Ba₂Ag₅Zn₃ (P4̄m2) / r2SCAN / C11: 81.0 GPa / C12: 24.1 GPa / C13: 46.7 GPa / C33: 71.4 GPa / C44: 17.6 GPa / C66: 5.8 GPa
chalcopyrite AgInS2 (I-42d), -1% uniaxial strain along [100] / HISS / frequency of the lowest Γ-point optical mode (negative values denote imaginary frequencies): 41.85 cm⁻¹